| Compound | Symmetry | Case | Theory | Remark | Result |
|---|---|---|---|---|---|
| SrSn2O3 | Cmcm | - | r2SCAN | - | hole eff. mass (directional harmonic avg.) 0.257 m0 |
| monoclinic Ge2C3 | C2/m | - | r2SCAN | - | hole eff. mass (directional harmonic avg.) 0.231 m0; median ħω of optical transitions 5.624 eV |
| tetragonal LiLa2CuO2S2 | P-4m2 | - | r2SCAN | - | hole eff. mass (directional harmonic avg.) 0.867 m0 |
| triclinic ZnYGaSe2STe | P1 | - | TASK | - | hole eff. mass (directional harmonic avg.) 0.554 m0 |
| rhombohedral CaGa2Bi2O7 | R32 | - | r2SCAN | doubtful | hole eff. mass (directional harmonic avg.) 2.880 m0 |
| monoclinic RbLiH2Br2Cl2 | C2 | uniaxially strained by +1.2% along [010] | PBEsol | - | hole eff. mass (directional harmonic avg.) 1.779 m0 |
| orthorhombic tridymite (SiO2) | C2221 | strained +5.4% in shear between [001] and [100] | r2SCAN | doubtful | hole eff. mass (directional harmonic avg.) 2.518 m0 |
| triclinic AgAlSiTe2Se2 | P1 | - | r2SCAN | doubtful | hole eff. mass (directional harmonic avg.) 1.253 m0 |
| rhombohedral TiSn3S7Se | R3m | - | r2SCAN | doubtful | hole eff. mass (directional harmonic avg.) 0.953 m0 |
| tetragonal Li2CaOTe | P4/mmm | - | MS-PBEl | - | hole eff. mass (directional harmonic avg.) 0.629 m0 |
| Rb2CaMgSb2 | P-4m2 | +0.5% uniaxial strain along [001] | r2SCAN | doubtful | hole eff. mass (directional harmonic avg.) 0.884 m0 |
| rhombohedral CsBaF3 | R3c | - | PBEsol | doubtful | hole eff. mass (directional harmonic avg.) 2.175 m0 |
| rhombohedral Be3Zn2Se2Te3 | R3m | - | r2SCAN | - | hole eff. mass (directional harmonic avg.) 0.352 m0 |
| Ca3BeN2O | P4/mmm | - | SCAN | - | hole eff. mass (directional harmonic avg.) 0.750 m0 |
| cubic TiRhAs | F-43m | - | r2SCAN | - | hole eff. mass (directional harmonic avg.) 0.545 m0 |
| monoclinic Ba2BiNbO6 | C2/m | - | MGGAC | doubtful | hole eff. mass (directional harmonic avg.) 0.402 m0 |